DFT results

crystal & space group & case & functional & result \\
\hline
K2HgZn2SnTe6 & C2/c & - & r2SCAN+rVV10 & atomic volume 34.7 Å³/atom \\
MoO2(10-1) [P2_1/c] on AlAs(110) [F-43m] & - & - & r2SCAN+rVV10 & shortest nearest-neighbour distance across the interface 1.76 Å; interface dipole potential -0.27 eV \\
Cu3SbSe4 & I-42m & neutral Se vacancy, in the selenium-rich limit & r²SCAN & E_f (unrelaxed) 2.07 eV; ΔM_net 0.0 μ_B \\
Ba2CaAu4Sn3 & P-4m2 & - & r²SCAN & maximum ρλ over the transport axes 36.1 ×10⁻¹⁶ Ω m² \\
Cs2PbCuF6 & I4/mmm & - & r2SCAN+U & number of electrons in occupied 3d states per Cu atom 9.1; centroid of the occupied Cu 3d PDOS (E_VBM = 0) -3.42 eV; number of electrons in occupied 2p states per F atom 5.7; centroid of the occupied F 2p PDOS (E_VBM = 0) -3.08 eV \\
PtAuMg2 & R-3m & - & r²SCAN & calculated VBM–CBM gap 0.00 eV \\
TbMoO4Cl & C2/m & - & r²SCAN & modulus of the chlorine nuclear quadrupole coupling e²Qq/h 7.52 MHz; max. NQR freq. (Cl) 3.88 MHz \\
Sr3Pd2Zn2P4 & P-3m1 & - & HSE & calculated VBM–CBM gap 0.00 eV \\